DFT results

- CaNiSi3 [I4mm]: r2SCAN mean Bader charge on calcium atoms 1.37 e, mean Bader charge on nickel atoms -0.90 e, mean Bader charge on silicon atoms -0.16 e
- CaZn4Al2 [I4/mmm, tetragonal], (101)-oriented surface, 12.3 Å thick film: r2SCAN+D3(BJ)-ATM E_vac − EF 4.47 eV